Computed values

compound, symmetry, case, experiment, method, remark, result
TaPdCu4, No. 216, -, -, r2SCAN meta-GGA, -, formation enthalpy -0.10 eV atom⁻¹
Hf3GeO8, No. 121, "vacant O site (VO), lattice site 8i, frac. coords [0.21, 0.21, 0.41]", -, r2SCAN with HSE06 band edges, -, (0/2+) charge transition level above the VBM 2.88 eV; (0/2+) charge transition level below the CBM 3.50 eV
FrRuCl4F2, P-1, -, -, DFT (PBEsol), not the ground state; doubtful, cell parameter a 5.783 angstrom; unit cell dimension b 6.227 angstrom
InP(100) contacted by CaSi, -, -, -, r2SCAN meta-GGA, -, interfacial energy γ -0.463 J/m²
spinel CdIn2Se4, -, neutral vacant In site (VIn), -, r2SCAN+rVV10, -, change in net magnetic moment per vacancy 1 Bohr magnetons
NiSn2, No. 225, "neutral interstitial Ni (Ni_i), Ni-rich case, periodic cell with 24 atoms", -, rev-vdW-DF2, doubtful: it includes the strain energy of another functional's geometry, formation energy 1.05 eV
Rb2SrCaAs2, No. 115, -, -, r2SCAN+rVV10, -, E_above_hull 26 meV atom⁻¹; cohesive energy E_c 2.99 eV atom⁻¹; ρ 3.39 g/cm3
Tl3Bi3ZrTe8, No. 166, -, -, r2SCAN+rVV10, -, first-neighbor distance r(Zr–Te) 2.96 angstrom; first-neighbor distance r(Bi–Te) 3.13 angstrom; first-neighbor distance r(Tl–Te) 3.34 angstrom
amorphous C65B29N6 at 2.743 g/cm³, -, -, -, r2SCAN+rVV10, a learned potential made the glass; this method failed its lab check; its conductivities tend to be low, k_AF (T = 100 K) 0.458 W/(m·K); k_AF (T = 150 K) 0.873 W/(m·K); k_AF (T = 200 K) 1.29 W/(m·K); k_AF (T = 250 K) 1.67 W/(m·K); k_AF (T = 400 K) 2.46 W/(m·K); k_AF (T = 500 K) 2.76 W/(m·K)
P6_3mc ZnO(10-10) on top of C2/c BiVO4(11-1), -, -, -, r2SCAN+rVV10, -, separation work 0.992 J/m²; minimum interfacial distance 1.97 angstrom; interfacial dipole shift 0.467 eV
Pd3Au12Zn, No. 123, -, -, r2SCAN meta-GGA, -, "ε″ (interband, 0.5 eV) 45; ε″ (interband, 0.75 eV) 27; ε″ (interband, 1 eV) 16; ε″ (interband, 1.25 eV) 15; ε″ (interband, 1.5 eV) 13; ε″ (interband, 2 eV) 10"
Cd4SSe3, No. 38, "neutral vacant Cd site (VCd) (next to 4 Se), supercell size: 32 atoms", -, r2SCAN+D3(BJ)-ATM, "doubtful: the moment doesn't fit the electron count, so bands are partly filled on this k-mesh", total spin magnetic moment of the cell 1.684 Bohr magnetons; highest spin magnetic moment among all atomic sites 0.257 Bohr magnetons
Cu2InAlSe4, I-42m, Cu vacancy, -, DD-RSH-CAM, -, acceptor ionization energy (1−/0) 0.08 eV; (1−/0) charge transition level below the CBM 1.61 eV
Ag2AlAsS4, No. 1, -, -, r2SCAN meta-GGA, signs depend on the cell's orientation, electronic contribution to the Pockels coefficient r22 3.75 pm/V; electronic contribution to the Pockels coefficient r52 -2.45 pm/V; electronic contribution to the Pockels coefficient r63 -2.54 pm/V; electronic contribution to the Pockels coefficient r41 -2.26 pm/V; electronic contribution to the Pockels coefficient r62 0.88 pm/V; electronic contribution to the Pockels coefficient r23 -0.77 pm/V
Ru2ZrGa, P4/mmm, -, -, r2SCAN meta-GGA, -, "ε″ (interband, 3 eV) 22; ε″ (interband, 5 eV) 13"
ScAlN2, No. 115, at a pressure of 3 GPa, -, DFT (PBEsol), -, cell parameter a 3.235 angstrom; unit cell dimension c 4.624 angstrom; ρ 3.430 g/cm3; average nearest-neighbour interatomic distance 1.956 angstrom; minimum distance from Al to its nearest neighbors 1.921 angstrom; longest center-to-vertex distance in the Al coordination polyhedron 1.921 angstrom
SrCa3Cu4, No. 156, +1% uniaxial deformation along [1-100], -, HSEsol, -, computed energy gap 0.00 eV
Ba2Pt6BSb, No. 166, -, -, r2SCAN meta-GGA, -, computed energy gap 0.00 eV
NbCoAs, No. 62, -, -, r2SCAN meta-GGA, -, bulk modulus 213 GPa
Li8Pb3, R-3m, -, -, r2SCAN meta-GGA, -, computed band gap with SOC 0.00 eV
Cs2CdSn3Se8, No. 19, "N substitutional on Se (NSe), 4a (0.02, 0.11, 0.74)", -, r2SCAN+rVV10 with HSE06 band edges, further charges may be stable, acceptor ionization energy (1−/0) 1.02 eV; (1−/0) charge transition level below the CBM 1.00 eV
SnSi5, No. 156, with the lattice vectors of GeSi5, -, r2SCAN meta-GGA, -, mean density of states in a window of roughly ±0.2 eV centred on E_F 0.076 states/eV per atom
Mg6Ge2Si, No. 71, temp. 300 K, -, r2SCAN meta-GGA, -, median heat-carrier MFP 28 nm; median phonon group velocity (heat-carrying modes) 3.3 km s⁻¹; median phonon lifetime (heat-carrying modes) 8.3 ps
MoNi, No. 51, with the lattice vectors of MoPt, -, DFT (PBEsol), -, frequency of the lowest Γ-point optical mode (negative values denote imaginary frequencies) 39.09 cm^-1
Ba2SrPbTe2S2, No. 10, -, -, r2SCAN meta-GGA, -, ρ 5.211 g/cm3; average nearest-neighbour interatomic distance 3.237 angstrom; cell parameter a 8.048 angstrom; unit cell dimension b 4.625 angstrom; unit cell dimension c 8.087 angstrom; interaxial angle β in the conventional cell 109.8 °
CdAlCl4, No. 2, -, -, r2SCAN+rVV10, -, rigidity modulus 6 GPa; tensile modulus 15 GPa
Hf3C2N, No. 139, -, -, DFT (PBEsol), -, formation enthalpy -1.40 eV atom⁻¹
half-Heusler MnCoTe, -, -1.5% uniaxial deformation along [111], -, DFT (PBEsol), -, frequency of the lowest Γ-point optical mode (negative values denote imaginary frequencies) 186.9 cm^-1
3R-InSe, -, -, "band gap 1.26 eV (γ, single crystal, 300 K, direct)", B1WC, -, computed largest spacing between adjacent energy levels near the Fermi level 1.135 eV; computed energy of the lowest unoccupied state relative to the highest occupied state 1.135 eV
MnGaTeO6, No. 15, -, -, r2SCAN+U, -, "root-mean-square displacement of manganese atoms along a at 298 K 0.061 angstrom; rms displacement of Mn along the b axis at 298 K 0.068 angstrom; root mean square atomic displacement (Mn, ∥ c, 298 K) 0.064 angstrom; root-mean-square displacement of gallium atoms along a at 298 K 0.059 angstrom; rms displacement of Ga along the b axis at 298 K 0.060 angstrom; root mean square atomic displacement (Ga, ∥ c, 298 K) 0.081 angstrom"
La3ScO6, No. 148, -, -, HSE06 hybrid DFT, -, net magnetic moment μ 0.00 μB per atom
Ba3(BO3)P, No. 194, C substitutional on P (CP), -, r2SCAN with HSE06 band edges, -, (1+/2+) charge transition level below the CBM 2.16 eV; (0/1+) charge transition level above the VBM 0.73 eV; donor ionization energy (0/1+) 1.54 eV; acceptor ionization energy (1−/0) 1.40 eV; (1−/0) charge transition level below the CBM 0.87 eV